Calculations on Pd3Co3Pt2Ni2 (P4mm) with PBEsol yield a volume of the unit cell of 127.6 Å³ and a number of atoms in the cell of 10.

With r²SCAN, we obtain for NaZr6N3S6 (P-31m, no. 162) a volume of the unit cell of 301.8 Å³ and a number of formula units Z of 1.